DFT results

chromous fluoride (space group R-3, No. 148) was studied in r²SCAN+U+rVV10, where its M_tot per f.u. equals 0.00 Bohr magnetons.